First-principles data

formula & theory & direction-averaged linear CTE at 300 K (MLIP) [10⁻⁶/K] & mean αL (ML potential, 300–1000 K) [10⁻⁶/K] & Grüneisen γ (300 K, ML potential) & constant-volume temperature derivative of pressure at 300 K from a machine-learned force field [MPa/K] & experiment \\
\hline
grossite (CaAl4O7) & a learned potential, quasi-harmonic to first order, on a structure that the potential relaxed and DFT didn't & 2.4 & 3.9 & 0.39 & 0.87 & linear thermal expansion coefficient 5 10⁻⁶/K (273 to 1123 K) \\